{"formula": "tetragonal magnesium beryllium nitride (Mg2BeN2)", "sg": "I4/mmm", "case": "(1 0 1) slab", "xc": "r2SCAN", "E_surf [J m-2]": 0.89}
{"formula": "BiCu2O4", "sg": "I41/a", "xc": "r2SCAN", "cell volume per atom [Å³ per atom]": 11.6}
{"formula": "LaTiSi3", "sg": "P63/mmc", "xc": "r2SCAN", "optical absorption per unit volume of a small spherical particle in water between 400 and 700 nm [μm²/μm³]": 11, "optical absorption per unit volume of a small spherical particle in water between 700 and 1350 nm [μm²/μm³]": 5.0}
{"formula": "Ta2Cr3B4", "sg": "P21/c", "xc": "r2SCAN", "elastic stiffness constant C44 [GPa]": 225, "elastic stiffness constant C55 [GPa]": 225, "elastic stiffness constant C66 [GPa]": 262, "elastic stiffness constant C15 [GPa]": -5.8, "elastic stiffness constant C25 [GPa]": 10.2, "elastic stiffness constant C35 [GPa]": -17.2}
{"formula": "orthorhombic MgRh3 intermetallic", "sg": "Imm2", "case": "(1 0 1) slab, terminated by 2 Rh, with MgRh beneath", "xc": "r2SCAN", "workfunction [eV]": 4.70}
{"formula": "Al2Pt", "sg": "I4/mcm", "case": "on the lattice of Al2Cu", "xc": "optB86b-vdW", "electronic density of states near the Fermi level (within about 0.4 eV) [states/eV per atom]": 0.315}
{"formula": "orthorhombic Sc4CSe2S", "sg": "Cmmm", "xc": "BLYP", "formation energy [eV per atom]": -1.47}
{"formula": "tetragonal LaSc3Ag2 intermetallic", "sg": "P4/mmm", "xc": "r2SCAN", "EFG tensor eigenvalue Vzz for La [×10²¹ V/m²]": -10.9, "EFG asymmetry parameter η at the La site": 0.00, "La NQCC (absolute value) [MHz]": 54.3, "highest ν_NQR(La) [MHz]": 11.6, "EFG tensor eigenvalue Vzz for Ag [×10²¹ V/m²]": -1.23, "EFG asymmetry parameter η at the Ag site": 0.00}
{"formula": "triclinic Hf2ON2", "sg": "P1", "xc": "r2SCAN", "K0 [GPa]": 225}
{"formula": "tetragonal hafnium nickel gallium antimonide (Hf2Ni2GaSb)", "sg": "I-42d", "xc": "GW (G0W0@r²SCAN)", "quasiparticle renormalization factor Z at the VBM": 0.77, "Z(CBM)": 0.73}
{"formula": "orthorhombic BeGeAsP", "sg": "I212121", "xc": "r²SCAN+SOC", "remark": "The undoped crystal's own electrons and holes change the coefficient by 10 μV/K or more up to 10¹⁸ per cm³ at 900 K, and the second set's often at heavier doping and lower temperature too. Those values hang on the gap, and on giving electrons and holes the same relaxation time. r2SCAN usually makes a gap too narrow. HSE06 gives these bands a gap of 1.32 eV", "undoped Seebeck coefficient at 600 K [μV/K]": 66, "undoped Seebeck coefficient at 900 K [μV/K]": 68}
{"formula": "K2Sc2NpO6", "sg": "C2/m", "xc": "r²SCAN shifted to the HSE06 gap", "lowest photon energy with direct absorption coefficient α_dir ≥ 1 μm⁻¹ [eV]": 3.82, "calculated absorption edge offset above Eg [eV]": 0.30, "lowest photon energy with direct absorption coefficient α_dir ≥ 10 μm⁻¹ [eV]": 4.75, "direct absorption coefficient at 589 nm [per μm]": 0.00, "ideal PCE at 0.5 μm absorber thickness (direct transitions only) [%]": 0.3}